At the r2SCAN+rVV10 level, non-crystalline TiTaHfTeOx (Ti:Ta:Hf:Te = 48:25:7:20) (remark: a learned potential made the glass) shows a S_vib at T = 300 K of 2.37 k_B per atom and an energy of zero-point motion of 71.2 meV/atom. According to PBEsol+DMFT, MoNi₃ (Pm3̄m) has a Sommerfeld coefficient γ of 36.164 mJ/(mol K²). According to PBEsol+DMFT at 600 K with a fixed double counting, TiGeSi (Cmcm) has a share of the density of states projected onto magnetic ions at the poorer gap edge in dynamical mean-field theory (0 if there is no gap or a wide band sets it) of 0.00 % and an electronic heat capacity coefficient by DMFT of 2.01 mJ/(mol K²). According to PBEsol+DMFT, PtCo₂PdNi₄ (Pmmm) has a Sommerfeld coefficient γ of 193.92 mJ/(mol K²). According to PET-OMAD-S (machine-learned potential), SrO (P6₃/mmc) (P63/mmc starting geometry) has a wavenumber of the lowest-lying optical phonon at the Brillouin zone centre (negative if imaginary) of 121.5 cm⁻¹, an average linear thermal expansion coefficient at 300 K of 9.121 ×10⁻⁶ K⁻¹, an in-plane (⊥ c) coefficient of linear thermal expansion at 300 K of 7.099 ×10⁻⁶ K⁻¹, an αc at 300 K of 13.16 ×10⁻⁶ K⁻¹, an average Grüneisen parameter at 300 K of 1.085 and a Cp(300 K) of 44.82 J/(mol K). As measured, SrO (Fm-3m) has a linear thermal expansion coefficient of 13.9 10⁻⁶/K (293 to 1473 K) and a heat capacity of 45 J/(mol K) (298 K). As measured, SrO (NaCl structure, Fm-3m) has a Grüneisen parameter of 1.68 (thermodynamic). As measured, SrO (cubic, Fm-3m) has a linear thermal expansion coefficient of 13.53 10⁻⁶/K (298 to 1273 K). At the r2SCAN+rVV10 level, CrSe2 (P-3m1) shows a ΔE_hull of 43 meV/atom, an E_coh per atom of 3.70 eV per atom, a total density of states (TDOS) at EF of 0.49 per eV per atom, a γ_band of 3.51 mJ/(mol K²) and a density of 5.74 g/cm3. According to r²SCAN, NiPu₂ZrS₅ (Cmc2₁) has a ΔE_hull of 2 meV/atom, an E_coh per atom of 5.33 eV per atom, a total density of states (TDOS) at EF of 0.09 per eV per atom, a γ_band of 1.98 mJ/(mol K²), a density of 7.52 g/cm3 and an energy of formation including the spin-orbit interaction of -1.796 eV per atom. At the PBEsol+DMFT level, ScV2Si4 (I4/mmm) (at 8 GPa) shows a Sommerfeld coefficient γ of 12.292 mJ/(mol K²). At the r2SCAN+rVV10 level, AgMgInSe3 (Cm) shows a heat capacity Cv at 50 K of 60.6 J/(mol K), a heat capacity Cv at 100 K of 102.6 J/(mol K), a heat capacity Cv at 200 K of 133.2 J/(mol K), a heat capacity Cv at 298 K of 141.6 J/(mol K), a heat capacity Cv at 600 K of 147.6 J/(mol K) and a heat capacity Cv at 1000 K of 148.8 J/(mol K). According to PBEsol+DMFT, YTi₂N₃ (P3̄m1) has a Sommerfeld coefficient γ of 6.324 mJ/(mol K²). According to PBEsol+DMFT, CoCu₂ (P2/m) has a Sommerfeld coefficient γ of 41.10 mJ/(mol K²). According to r2SCAN, harmonic, at constant volume, Os₅Pt (Cmmm) has an isochoric heat capacity at 298 K from r2SCAN harmonic lattice dynamics of 143.4 J/(mol K).